First-principles data

When amorphous Al0.55Si0.32Ti0.13O1.72 is calculated with r2SCAN with HSE06's shift (remark: a learned potential made the glass), the calculated Tauc bandgap Eg is 4.522 eV and the real part of the refractive index at 633 nm is 1.676.